Simulation summary

DFT-r2SCAN gives orthorhombic lithium magnesium nitride a mean Bader basin volume (Li) of 3.0 Å³, a mean Bader basin volume (Mg) of 5.3 Å³ and a mean Bader basin volume (N) of 22.6 Å³.

r2SCAN+rVV10 gives trigonal Sr2CdBr6 [No. 147] a mean Bader basin volume (Sr) of 19.4 Å³, a mean Bader basin volume (Cd) of 18.4 Å³ and a mean Bader basin volume (Br) of 33.4 Å³.

DFT-r2SCAN gives orthorhombic Sc2Pt4GaAl [No. 38] a mean Bader basin volume (Sc) of 10.1 Å³, a mean Bader basin volume (Pt) of 23.3 Å³, a mean Bader basin volume (Ga) of 12.5 Å³ and a mean Bader basin volume (Al) of 5.9 Å³.

r2SCAN+rVV10 gives trigonal TlPbRuCl6 [No. 163] a mean Bader basin volume (Tl) of 31.9 Å³, a mean Bader basin volume (Pb) of 25.3 Å³, a mean Bader basin volume (Ru) of 13.5 Å³ and a mean Bader basin volume (Cl) of 31.2 Å³.

DFT-r2SCAN gives Fe4Rh4Pt5 [I4/m] a mean Bader basin volume (Fe) of 9.9 Å³, a mean Bader basin volume (Rh) of 15.0 Å³ and a mean Bader basin volume (Pt) of 16.9 Å³.

DFT-r2SCAN gives AgNiTe2 [R-3m] a mean Bader basin volume (Ag) of 20.5 Å³, a mean Bader basin volume (Ni) of 12.6 Å³ and a mean Bader basin volume (Te) of 27.1 Å³.

DFT-r2SCAN gives MgRh2Al [Fm-3m] a mean Bader basin volume (Mg) of 4.8 Å³, a mean Bader basin volume (Rh) of 22.1 Å³ and a mean Bader basin volume (Al) of 6.2 Å³.

DFT-r2SCAN gives monoclinic Cu2C5NH4SBr [No. 7] a mean Bader basin volume (N) of 13.6 Å³, a mean Bader basin volume (H) of 6.6 Å³, a mean Bader basin volume (Cu) of 15.7 Å³, a mean Bader basin volume (C) of 10.8 Å³, a mean Bader basin volume (S) of 20.9 Å³ and a mean Bader basin volume (Br) of 33.7 Å³.

DFT-r2SCAN predicts that hexagonal U2PtAl3 [No. 194] has a mean Bader basin volume (U) of 22.5 Å³, a mean Bader basin volume (Pt) of 29.9 Å³ and a mean Bader basin volume (Al) of 12.3 Å³.

r2SCAN+rVV10 gives triclinic C20H24As2Cl2O4S4 [No. 2] a mean Bader basin volume (C) of 9.0 Å³, a mean Bader basin volume (H) of 6.4 Å³, a mean Bader basin volume (As) of 21.9 Å³, a mean Bader basin volume (O) of 13.8 Å³, a mean Bader basin volume (S) of 28.3 Å³ and a mean Bader basin volume (Cl) of 33.7 Å³.

r2SCAN+rVV10 predicts that monoclinic K3YPu2S6 [No. 12] has a mean Bader basin volume (K) of 20.9 Å³, a mean Bader basin volume (Y) of 14.7 Å³, a mean Bader basin volume (Pu) of 20.7 Å³ and a mean Bader basin volume (S) of 33.0 Å³.

DFT-r2SCAN predicts that Y3Rh9B2As [P-3m1] has a mean Bader basin volume (Y) of 14.2 Å³, a mean Bader basin volume (Rh) of 18.7 Å³, a mean Bader basin volume (B) of 6.3 Å³ and a mean Bader basin volume (As) of 13.4 Å³.